Simulation summary

Ca8Gd15AuO32 in C2/m; r2SCAN; cell volume V (Z = 2): 1818 Å³
TlSnI3 in R-3; rVV10; cell volume V (hexagonal axes, Z = 6): 1360 Å³; volume per atom: 45.33 Å³
thallium vanadium oxide TlVO3 in R-3; PBEsol; cell volume V (hexagonal axes, Z = 6): 723.0 Å³
Mn-Fe-Cu-Ga compound MnFeCu4Ga6 in I4/mmm; r2SCAN (remark: doubtful); cell volume V (24 atoms): 318.3 Å³